First-principles data

* MgSiO3 in Cm: SevenNet-0 (machine-learned potential) (remark: doubtful: it relaxed to a cell whose proportions differ from the given one's by over 8%) unit-cell volume (20 atoms) 211.4 Å³
* CsNa2AgO2 in Fmmm: GGA-PBEsol (remark: doubtful: it relaxed to a cell whose proportions differ from the given one's by over 8%) volume of the unit cell 450.9 Å³, number of formula units Z 4
* alpha-cristobalite SiO2: PW91 cell volume V 187.1 Å³, number of formula units Z 4, volume per atom 15.59 Å³
* CuScSnS3 in Cmc21: HSE06+D3 unit cell volume 452.2 Å³, number of formula units Z 4, volume per atom 18.84 Å³
* Sn5SSe3Te in R3m: PET-OMat-S (machine-learned potential) unit cell volume (hexagonal axes) 851.3 Å³, number of formula units Z 3
* Cs2AgInCl6 double perovskite in Fm-3m: MACE-MPA-0+D3(BJ) (machine-learned potential) volume of the conventional unit cell (Z = 4) 1172 Å³
* Ce2Rh3Si in R-3m: r²SCAN cell volume (hexagonal axes) 314.8 Å³, number of atoms in the cell 18
* BaLaCuTe3 in Cmcm: r²SCAN conventional cell volume (24 atoms) 813.4 Å³
* calcite-type InBO3: GGA-PBEsol conventional cell volume (hexagonal axes, Z = 6) 315.5 Å³
* cotunnite-type BaCl2: PBE+D3(BJ) cell volume V (Z = 4) 349.7 Å³, volume per atom 29.15 Å³
* RbLi2YF6 in C2/m: r²SCAN unit cell volume 502.0 Å³, number of formula units Z 4
* Ti2ZrS6 in P-3m1: LDA unit cell volume (Z = 1) 167.2 Å³
* Fe2Co3Pd3 in P-4m2: EAM (force field) unit-cell volume (8 atoms) 102.6 Å³
* Ti in Im-3m: GGA-PBE volume of the unit cell 34.53 Å³, number of atoms in the cell 2
* rock-salt ScS in Fm-3m: r²SCAN unit cell volume (Z = 4) 141.5 Å³
* cubic perovskite PbSnO3: GGA-PBE unit-cell volume 71.35 Å³, number of formula units Z 1
* Th3P4 in I-43d: r2SCAN+rVV10 unit cell volume 647.9 Å³, number of atoms in the cell 28
* Sn3NO4F3 in R3: vdW-DF2 unit cell volume (hexagonal axes, 33 atoms) 625.5 Å³
* TaPt3 in P21/m: LDA volume of the conventional unit cell (Z = 4) 241.4 Å³, volume per atom 15.09 Å³
* NiPt in I41/amd: GGA-PBEsol cell volume V (8 atoms) 102.9 Å³
* double perovskite Cs2BiInBr6 in Fm-3m: r²SCAN unit cell volume (40 atoms) 1646 Å³
* Sr3Pt2Au in Cmmm: r²SCAN unit cell volume 305.8 Å³, number of formula units Z 2, volume per atom 25.48 Å³
* ReSnTe4 in P3m1: rev-vdW-DF2 volume of the unit cell 170.1 Å³, number of atoms in the cell 6, volume per atom 28.35 Å³
* ScMo2Cr in P2/m: LDA unit cell volume 59.02 Å³, number of formula units Z 1, volume per atom 14.76 Å³